Calculated properties

Task: estimate the HSE12s result for Pt4Sn (No. 87).
Answer: conventional cell volume 159.4 Å³ and number of formula units Z 2

Task: estimate the r2SCAN+U result for NiFe2O4 (Ima2).
Answer: conventional cell volume (Z = 4) 301.6 Å³

Q: What does r2SCAN+rVV10 give for La4AsTe2Se (P2/m)?
A: The conventional cell volume is 249.8 Å³, the number of formula units Z is 1 and the volume per atom is 31.22 Å³.

Task: estimate the r2SCAN result for Co2Pt2NiAl5 (No. 38).
Answer: conventional cell volume (Z = 2) 256.8 Å³

Q: What does r2SCAN+rVV10 give for Cs2S (No. 164)?
A: The conventional cell volume is 131.9 Å³ and the number of atoms in the cell is 3.

Q: What does PBEsol give for SrZn6 (P4/mmm)?
A: The conventional cell volume is 133.8 Å³ and the number of formula units Z is 1.

Q: What does r2SCAN+rVV10 give for Na3LuI6 (C2)?
A: The conventional cell volume (20 atoms) is 737.4 Å³ and the volume per atom is 36.87 Å³.

Task: estimate the rev-vdW-DF2 result for SrAg2Te2 (P-3m1).
Answer: conventional cell volume (5 atoms) 148.2 Å³

Q: What does SevenNet-l3i5 (machine-learned potential) give for SrPd2In (R-3m)?
A: The conventional cell volume (hexagonal axes) is 290.2 Å³, the number of atoms in the cell is 12 and the volume per atom is 24.18 Å³.

Q: What does r2SCAN+D3(BJ) give for CaCu2InS4 (No. 121)?
A: The conventional cell volume (Z = 2) is 311.3 Å³.

Q: What does r2SCAN give for Ga2AlB2As5 (No. 8)?
A: The conventional cell volume (Z = 2) is 377.0 Å³.

Q: What does r2SCAN+rVV10 give for EuCd2As2 (No. 164)?
A: The conventional cell volume (5 atoms) is 123.1 Å³.

Task: estimate the r2SCAN+rVV10 result for BiSnTe (No. 164).
Answer: conventional cell volume (Z = 2) 205.3 Å³

Task: estimate the HSE06 result for ScTiGe (No. 129).
Answer: conventional cell volume (6 atoms) 110.8 Å³

Task: estimate the PET-OMat-S (machine-learned potential) result for BaSb2 (No. 65).
Answer: conventional cell volume (6 atoms) 219.7 Å³

Task: estimate the rMS-RPBEl result for TiCu2Al (No. 123).
Answer: conventional cell volume (4 atoms) 54.94 Å³ and volume per atom 13.73 Å³

Q: What does MACE-MPA-0 (machine-learned potential) give for Mg2ZrTiO6 (No. 123)?
A: The conventional cell volume is 129.4 Å³ and the number of formula units Z is 1.

Q: What does r2SCAN give for Y2Au3Al4Sn (No. 115)?
A: The conventional cell volume (Z = 1) is 201.0 Å³.

Q: What does r2SCAN give for Mn3Ir13 (No. 166)?
A: The conventional cell volume (hexagonal axes) is 674.4 Å³ and the number of atoms in the cell is 48.

Task: estimate the PBEsol result for Ag4Ni4Bi (I4/mmm).
Answer: conventional cell volume (18 atoms) 268.3 Å³ and volume per atom 14.90 Å³

Q: What does optB88-vdW give for Mg2YIr2 (No. 139)?
A: The conventional cell volume is 195.8 Å³ and the number of atoms in the cell is 10.

Task: estimate the HSE06 result for TlIn2GaTe4 (No. 23).
Answer: conventional cell volume (Z = 2) 519.7 Å³ and volume per atom 32.48 Å³

Task: estimate the r2SCAN result for Be4CdZn3Te8 (P3m1).
Answer: conventional cell volume 421.3 Å³ and number of formula units Z 1

Task: estimate the PET-OMat-S (machine-learned potential) result for HfTiTaNbN4 (No. 10).
Answer: conventional cell volume 86.67 Å³ and number of atoms in the cell 8